Formula & Symmetry & Case & Method & Share of the lattice thermal conductivity that is tunnelling between modes at 300 K by the Boltzmann equation in a learned potential [%] & Share of the heat-carrying phonons' scattering that is by four-phonon collisions at 300 K by the Boltzmann equation in a learned potential [%] & Free path beyond which half of the heat is carried at 300 K by the Boltzmann equation in a learned potential [nm] & Lattice thermal conductivity along a at 300 K by the Boltzmann equation in a learned potential [W/(m K)] & Lattice thermal conductivity along b at 300 K by the Boltzmann equation in a learned potential [W/(m K)] & Lattice thermal conductivity along c at 300 K by the Boltzmann equation in a learned potential [W/(m K)] & expt. \\
\hline
trigonal ThCu2P2 & P-3m1 & temperature: 300, grain: 50 & Boltzmann equation in PET-MAD, on a structure that the potential relaxed and DFT didn't & 1.52 & 30.1 & 29.0 & 7.73 & 7.73 & 3.02 & - \\
CuNbSe3 & Pnma & temperature: 300 & Boltzmann equation in PET-MAD, on a structure that the potential relaxed and DFT didn't & 4.00 & 11.0 & 16.7 & 1.25 & 5.29 & 0.63 & - \\
monoclinic V2O5 & C2/m & temperature: 300 & Boltzmann equation in PET-MAD, on a structure that the potential relaxed and DFT didn't & 13.67 & 12.5 & 14.9 & 2.10 & 6.60 & 2.93 & V2O5 (Pmmn): thermal conductivity 4.4 W/(m K) (298 K) \\